Computed values

## SrCa₂F₆ [P3̄1m, trigonal], (0001) plane strained biaxially by -0.8%
WC results
calculated electronic band gap: 7.0 eV

## Rh₃Ni [R3̄m, rhombohedral]
DFT (PBEsol) results
calculated electronic band gap: 0.0 eV

## MgZnSnSe₄ [I4̄, tetragonal]
r²SCAN+rVV10 results
calculated electronic band gap: 1.7 eV

## NaCd₁₁ [I4₁/amd, tetragonal]
DFT (r2SCAN) results
calculated electronic band gap: 0.0 eV